DFT results

We ran r2SCAN on Mg2NiPt [I4/mmm, tetragonal] and found that its bare Drude plasma energy is 6.27 eV, its unscreened plasma energy (minimum over polarisation directions) is 5.67 eV, its lowest volume plasmon energy Ep is 14.24 eV, its LSPR quality factor −ε′/ε″ (λ = 633 nm) is 0.56, its solar absorptance of an opaque sample is 32 % and its T_vis of a 10 nm film is 29 %.
We ran r2SCAN+rVV10 on GeTeSe [C2/m] and found that its bare Drude plasma energy is 2.66 eV, its unscreened plasma energy (minimum over polarisation directions) is 1.75 eV, its lowest volume plasmon energy Ep is 1.25 eV, its energy width of the transparent range above the plasmon is 0.00 eV, its solar absorptance of an opaque sample is 67 % and its T_vis of a 10 nm film is 46 %.
When CaAgSi [P-6m2] is calculated with r2SCAN, the bare Drude plasma energy is 3.28 eV, the unscreened plasma energy (minimum over polarisation directions) is 0.61 eV, the lowest volume plasmon energy Ep is 12.96 eV, the LSPR quality factor −ε′/ε″ (λ = 633 nm) is 0.04 and the solar absorptance of an opaque sample is 51 %.
We ran r2SCAN+U on BaAc2Mn2O7 [I4/mmm, tetragonal] and found that its bare Drude plasma energy is 2.16 eV, its unscreened plasma energy (minimum over polarisation directions) is 0.22 eV, its lowest volume plasmon energy Ep is 12.99 eV, its solar absorptance of an opaque sample is 76 %, its T_vis of a 10 nm film is 83 % and its hyperbolic window width is 0.55 eV.
We ran r2SCAN on Y2Pt4In3Ge [P-4m2, tetragonal] and found that its bare Drude plasma energy is 3.81 eV, its unscreened plasma energy (minimum over polarisation directions) is 2.29 eV, its lowest volume plasmon energy Ep is 13.34 eV, its LSPR quality factor −ε′/ε″ (λ = 633 nm) is 0.43, its solar absorptance of an opaque sample is 41 % and its T_vis of a 10 nm film is 31 %.
We ran r2SCAN on A15 V3Sb [Pm-3n] and found that its bare Drude plasma energy is 2.01 eV, its lowest volume plasmon energy Ep is 21.14 eV, its LSPR quality factor −ε′/ε″ (λ = 633 nm) is 0.13, its solar absorptance of an opaque sample is 38 %, its T_vis of a 10 nm film is 14 % and its absorptive part ε2 of the interband dielectric function averaged from 800 to 2500 nm is 46.
We ran r2SCAN on Y3Ag2Ga9 [Immm, orthorhombic] and found that its bare Drude plasma energy is 4.29 eV, its unscreened plasma energy (minimum over polarisation directions) is 3.85 eV, its lowest volume plasmon energy Ep is 14.07 eV, its solar absorptance of an opaque sample is 38 %, its T_vis of a 10 nm film is 15 % and its hyperbolic window width is 0.00 eV.
We ran r2SCAN on Sr2Ni3AgAs4 [P-4m2, tetragonal] and found that its bare Drude plasma energy is 3.76 eV, its unscreened plasma energy (minimum over polarisation directions) is 2.96 eV, its lowest volume plasmon energy Ep is 15.00 eV, its LSPR quality factor −ε′/ε″ (λ = 633 nm) is 0.70, its solar absorptance of an opaque sample is 44 % and its T_vis of a 10 nm film is 59 %.
We ran r2SCAN on HfAu4In [C2/m, monoclinic] and found that its bare Drude plasma energy is 3.71 eV, its unscreened plasma energy (minimum over polarisation directions) is 2.84 eV, its lowest volume plasmon energy Ep is 11.72 eV, its LSPR quality factor −ε′/ε″ (λ = 633 nm) is 0.02, its solar absorptance of an opaque sample is 41 % and its T_vis of a 10 nm film is 17 %.
When SrCa2Ga2Al2 [R-3m, rhombohedral] is calculated with r2SCAN, the bare Drude plasma energy is 3.14 eV, the unscreened plasma energy (minimum over polarisation directions) is 2.55 eV, the lowest volume plasmon energy Ep is 11.86 eV, the solar absorptance of an opaque sample is 49 %, the T_vis of a 10 nm film is 16 % and the hyperbolic window width is 0.00 eV.
When Mg4In5Sn [P4/mmm] is calculated with r2SCAN, the bare Drude plasma energy is 7.78 eV, the unscreened plasma energy (minimum over polarisation directions) is 6.90 eV, the lowest volume plasmon energy Ep is 11.66 eV, the LSPR quality factor −ε′/ε″ (λ = 633 nm) is 2.4, the solar absorptance of an opaque sample is 13 % and the T_vis of a 10 nm film is 16 %.
We ran r2SCAN on Pt2B [Pnnm, orthorhombic] and found that its bare Drude plasma energy is 5.81 eV, its unscreened plasma energy (minimum over polarisation directions) is 4.87 eV, its lowest volume plasmon energy Ep is 11.30 eV, its solar absorptance of an opaque sample is 47 %, its T_vis of a 10 nm film is 28 % and its hyperbolic window width is 0.00 eV.
We ran r2SCAN+rVV10 on Ba4AuBi2 [R-3m, rhombohedral] and found that its bare Drude plasma energy is 1.96 eV, its lowest volume plasmon energy Ep is 9.08 eV, its solar absorptance of an opaque sample is 64 %, its T_vis of a 10 nm film is 33 %, its hyperbolic window width is 0.00 eV and its absorptive part ε2 of the interband dielectric function averaged from 800 to 2500 nm is 6.3.
We ran r2SCAN on Mg2RuGa3 [Cmcm, orthorhombic] and found that its bare Drude plasma energy is 4.12 eV, its unscreened plasma energy (minimum over polarisation directions) is 3.54 eV, its lowest volume plasmon energy Ep is 15.09 eV, its solar absorptance of an opaque sample is 47 %, its T_vis of a 10 nm film is 23 % and its hyperbolic window width is 0.00 eV.
When ZrTa14W [Cmmm, orthorhombic] is calculated with r2SCAN, the bare Drude plasma energy is 6.59 eV, the unscreened plasma energy (minimum over polarisation directions) is 5.83 eV, the lowest volume plasmon energy Ep is 21.58 eV, the LSPR quality factor −ε′/ε″ (λ = 633 nm) is 0.59, the solar absorptance of an opaque sample is 32 % and the T_vis of a 10 nm film is 43 %.
When Sc2AuZn2 [I4mm] is calculated with r2SCAN, the bare Drude plasma energy is 2.84 eV, the unscreened plasma energy (minimum over polarisation directions) is 1.59 eV, the lowest volume plasmon energy Ep is 12.50 eV, the LSPR quality factor −ε′/ε″ (λ = 633 nm) is 0.15, the solar absorptance of an opaque sample is 43 % and the T_vis of a 10 nm film is 21 %.
We ran r2SCAN on Y2RhIrSi4 [Amm2] and found that its bare Drude plasma energy is 5.10 eV, its unscreened plasma energy (minimum over polarisation directions) is 2.82 eV, its lowest volume plasmon energy Ep is 18.09 eV, its LSPR quality factor −ε′/ε″ (λ = 633 nm) is 0.14, its solar absorptance of an opaque sample is 42 % and its T_vis of a 10 nm film is 34 %.
We ran r2SCAN on LaNiAgGa2 [P4/nmm, tetragonal] and found that its bare Drude plasma energy is 4.38 eV, its unscreened plasma energy (minimum over polarisation directions) is 2.92 eV, its lowest volume plasmon energy Ep is 12.55 eV, its LSPR quality factor −ε′/ε″ (λ = 633 nm) is 0.55, its solar absorptance of an opaque sample is 36 % and its T_vis of a 10 nm film is 36 %.
We ran r2SCAN on Ba4Pt [Pm-3m, cubic] and found that its bare Drude plasma energy is 2.56 eV, its lowest volume plasmon energy Ep is 6.20 eV, its LSPR quality factor −ε′/ε″ (λ = 633 nm) is 0.53, its solar absorptance of an opaque sample is 49 %, its T_vis of a 10 nm film is 51 % and its absorptive part ε2 of the interband dielectric function averaged from 800 to 2500 nm is 21.
We ran r2SCAN on Sc5Ru4Au [P4/mmm, tetragonal] and found that its bare Drude plasma energy is 5.29 eV, its unscreened plasma energy (minimum over polarisation directions) is 4.93 eV, its lowest volume plasmon energy Ep is 11.41 eV, its solar absorptance of an opaque sample is 41 %, its T_vis of a 10 nm film is 32 % and its hyperbolic window width is 0.00 eV.
We ran r2SCAN on RhCuAg [P4/nmm] and found that its bare Drude plasma energy is 5.30 eV, its unscreened plasma energy (minimum over polarisation directions) is 4.30 eV, its LSPR quality factor −ε′/ε″ (λ = 633 nm) is 0.84, its solar absorptance of an opaque sample is 26 %, its T_vis of a 10 nm film is 21 % and its hyperbolic window width is 0.00 eV.
When Mg3Ag5In [P63/mcm] is calculated with r2SCAN, the bare Drude plasma energy is 5.88 eV, the unscreened plasma energy (minimum over polarisation directions) is 5.76 eV, the lowest volume plasmon energy Ep is 8.21 eV, the LSPR quality factor −ε′/ε″ (λ = 633 nm) is 1.1, the solar absorptance of an opaque sample is 22 % and the T_vis of a 10 nm film is 22 %.
When NbCo4Ru [F-43m, cubic] is calculated with r2SCAN, the bare Drude plasma energy is 3.15 eV, the lowest volume plasmon energy Ep is 9.92 eV, the solar absorptance of an opaque sample is 36 %, the T_vis of a 10 nm film is 14 % and the absorptive part ε2 of the interband dielectric function averaged from 800 to 2500 nm is 70.
We ran r2SCAN+rVV10 on La4GaSe3 [Pm-3m, cubic] and found that its bare Drude plasma energy is 2.87 eV, its lowest volume plasmon energy Ep is 11.94 eV, its LSPR quality factor −ε′/ε″ (λ = 633 nm) is 0.03, its solar absorptance of an opaque sample is 54 %, its T_vis of a 10 nm film is 52 % and its absorptive part ε2 of the interband dielectric function averaged from 800 to 2500 nm is 23.
When Ba2SrCu2 [P4/mbm, tetragonal] is calculated with r2SCAN, the bare Drude plasma energy is 2.12 eV, the unscreened plasma energy (minimum over polarisation directions) is 2.04 eV, the lowest volume plasmon energy Ep is 7.39 eV, the LSPR quality factor −ε′/ε″ (λ = 633 nm) is 0.65, the solar absorptance of an opaque sample is 40 % and the T_vis of a 10 nm film is 45 %.
When PtAsS [P2_13, cubic] is calculated with r2SCAN, the bare Drude plasma energy is 3.15 eV, the lowest volume plasmon energy Ep is 20.74 eV, the solar absorptance of an opaque sample is 54 %, the T_vis of a 10 nm film is 41 % and the absorptive part ε2 of the interband dielectric function averaged from 800 to 2500 nm is 24.
When Sc4Rh2PdGa [R-3m] is calculated with r2SCAN, the bare Drude plasma energy is 4.88 eV, the unscreened plasma energy (minimum over polarisation directions) is 4.65 eV, the lowest volume plasmon energy Ep is 13.00 eV, the LSPR quality factor −ε′/ε″ (λ = 633 nm) is 0.30, the solar absorptance of an opaque sample is 41 % and the T_vis of a 10 nm film is 50 %.
We ran r2SCAN on BaNiIn6 [P4/mmm] and found that its bare Drude plasma energy is 4.81 eV, its unscreened plasma energy (minimum over polarisation directions) is 3.56 eV, its lowest volume plasmon energy Ep is 11.27 eV, its solar absorptance of an opaque sample is 37 %, its T_vis of a 10 nm film is 16 % and its hyperbolic window width is 0.00 eV.
We ran r2SCAN on ZrAuInGa [Pmmm, orthorhombic] and found that its bare Drude plasma energy is 4.83 eV, its unscreened plasma energy (minimum over polarisation directions) is 3.97 eV, its lowest volume plasmon energy Ep is 13.32 eV, its solar absorptance of an opaque sample is 43 %, its T_vis of a 10 nm film is 18 % and its hyperbolic window width is 0.00 eV.
When Hf2NiAl8 [P4/mmm, tetragonal] is calculated with r2SCAN, the bare Drude plasma energy is 4.71 eV, the unscreened plasma energy (minimum over polarisation directions) is 3.33 eV, the lowest volume plasmon energy Ep is 16.91 eV, the solar absorptance of an opaque sample is 38 %, the T_vis of a 10 nm film is 24 % and the hyperbolic window width is 0.00 eV.
We ran r2SCAN on Ca4LaS5 [I4/mmm, tetragonal] and found that its bare Drude plasma energy is 2.51 eV, its unscreened plasma energy (minimum over polarisation directions) is 0.72 eV, its lowest volume plasmon energy Ep is 1.32 eV, its interband absorption edge is 3.70 eV, its energy width of the transparent range above the plasmon is 2.38 eV and its solar absorptance of an opaque sample is 73 %.
We ran r2SCAN on HfCuGe [I4/mmm, tetragonal] and found that its bare Drude plasma energy is 4.36 eV, its unscreened plasma energy (minimum over polarisation directions) is 3.87 eV, its lowest volume plasmon energy Ep is 18.09 eV, its solar absorptance of an opaque sample is 49 %, its T_vis of a 10 nm film is 24 % and its hyperbolic window width is 0.00 eV.